DFT results

BaMg3AgIn (P-6m2) was studied in r²SCAN, where its magnetic moment equals 0.00 μB/formula unit. NaRhGeO4 (Pmmn) was studied in r²SCAN, where its magnetic moment equals 0.00 μB/formula unit. Within LDA, NiCu3 (C2/m) is found to have a magnetic moment of 0.00 μB/formula unit. Within WC, CoFe (Pm-3m) is found to have a magnetic moment of 4.42 μB/formula unit. EuVS4 (I4_1/amd) was studied in PBEsol (remark: another spin order may be lower), where its magnetic moment equals 6.02 μB/formula unit. Within HSE06, RbSmO2 (R-3m) (remark: other calculations of this phase find no net moment) is found to have a magnetic moment of 5.0 μB/formula unit. NiMn2Se4 (Fd-3m) was studied in r²SCAN, where its magnetic moment equals 6.01 μB/formula unit. Within PBEsol+U, CuZn2P2O8 (P-1) (remark: other calculations of this phase find no net moment) is found to have a magnetic moment of 1.00 μB/formula unit. Mn2NBr (P4/mmm) was studied in r2SCAN+rVV10, where its magnetic moment equals 0.00 μB/formula unit. NaPt2InO6 (R3) was studied in r2SCAN+rVV10, where its magnetic moment equals 0.00 μB/formula unit. Mn2OsSi (F-43m) was studied in PBEsol (remark: not the ground state), where its magnetic moment equals 2.03 μB/formula unit. Within HISS, MoWOF8 (Cm) (remark: another spin order may be lower) is found to have a magnetic moment of 2.00 μB/formula unit. Within r²SCAN, antimony(III) oxychloride (SbOCl) (P2_1/c) is found to have a magnetic moment of 0.00 μB/formula unit. Within PBEsol+SOC, ScFeC2 (P4/nmm) (remark: other calculations of this phase find no net moment) is found to have a magnetic moment of 1.13 μB/formula unit. Within PBEsol, AgSmS2 (R-3m) (remark: other calculations of this phase find no net moment) is found to have a magnetic moment of 5.0 μB/formula unit. Within BEEF-vdW, molybdenum(IV) chloride (MoCl4) (Cmmm) is found to have a magnetic moment of 0.00 μB/formula unit.